DFT results

scheelite-type BaMoO4 (I41/a) by PBE0 -> unit cell volume (24 atoms) 404.2 Å³
monoclinic W₄MoS₁₀ (Cm, #8) by MACE-MPA-0+D3(BJ) (machine-learned potential) -> unit cell volume 529.2 Å³, number of formula units Z 2, volume per atom 17.64 Å³
CuZn2InSe4 (Fmm2) by r2SCAN -> unit cell volume 757.1 Å³, number of formula units Z 4, volume per atom 23.66 Å³
monoclinic Mg₂Ni₁₀As₃P (C2, #5) by HSE06 -> unit cell volume 412.5 Å³, number of formula units Z 2, volume per atom 12.89 Å³
orthorhombic Rb₅AlO₄ (Pca2₁, #29) by r2SCAN -> unit cell volume (Z = 4) 898.0 Å³
K2PbNpCl8 (P2/m) by r2SCAN+U -> unit cell volume 411.2 Å³, number of formula units Z 1, volume per atom 34.27 Å³
Rb2Cu2TiTe4 (P42/mcm) by r2SCAN+rVV10 -> unit cell volume (18 atoms) 542.3 Å³
NiAs2O6 (P-31m) by PBE -> unit cell volume 91.35 Å³, number of formula units Z 1, volume per atom 10.15 Å³
BaYbPCl (R3m) by PBE -> unit cell volume (hexagonal axes, 12 atoms) 363.7 Å³
monoclinic SrMg₃SnN₄ (Cm, #8) by PET-OMAD-S (machine-learned potential) -> unit cell volume (Z = 2) 253.5 Å³
trigonal GeSi₃ (P3m1, #156) by SCAN -> unit cell volume 82.64 Å³, number of formula units Z 1, volume per atom 20.66 Å³
trigonal Pb₂SeTe (P3̄m1, #164) by MACE-MPA-0 (machine-learned potential) -> unit cell volume 327.0 Å³, number of formula units Z 2
TbFeSi (P4/nmm) by r2SCAN -> unit cell volume 109.4 Å³, number of formula units Z 2, volume per atom 18.24 Å³
Ti2Co2Cu (P4/mbm) by r2SCAN+rVV10 -> unit cell volume (10 atoms) 128.3 Å³
Ti3NiSi4 (Pm) by r2SCAN -> unit cell volume (8 atoms) 112.6 Å³
tetragonal WSiAs (P4/nmm, #129) by PET-OMAD-S (machine-learned potential) -> unit cell volume (Z = 2) 90.78 Å³
orthorhombic Li₂Rh₃ (Pnma, #62) by r2SCAN+rVV10 -> unit cell volume 270.4 Å³, number of atoms in the cell 20
rhombohedral TlAsS₂ (R3̄, #148) by HSE06 -> unit cell volume (hexagonal axes, Z = 18) 2223 Å³
Pd2AgGa (P4/mmm) by SevenNet-l3i5 (machine-learned potential) -> unit cell volume 63.59 Å³, number of formula units Z 1
monoclinic In₂GaAlSb₄ (Pm, #6) by PBE -> unit cell volume (8 atoms) 265.6 Å³
orthorhombic BAsO₃ (Pna2₁, #33) by r2SCAN -> unit cell volume (20 atoms) 338.4 Å³, volume per atom 16.92 Å³
trigonal Ge₂InGaSe₅ (P3m1, #156) by rev-vdW-DF2 -> unit cell volume (9 atoms) 208.8 Å³, volume per atom 23.20 Å³
trigonal H₈TiAs₂F₆ (P3̄m1, #164) by HSE06+D3 -> unit cell volume (Z = 1) 196.5 Å³
Rb3AsS4 (Pnma) by r2SCAN -> unit cell volume (32 atoms) 1003 Å³, volume per atom 31.35 Å³